- Pt-Sn compound Pt2Sn3 (space group P6_3/mmc): PBEsol + spin-orbit coupling phonon energy below which half of the resistivity at 77 K lies 7.8 meV